DFT results

NbMn$_{12}$ (No. 119) by r2SCAN meta-GGA => nearest-neighbour spacing d(Mn–Mn) 2.46 Å, nearest-neighbour Nb–Mn distance 2.99 Å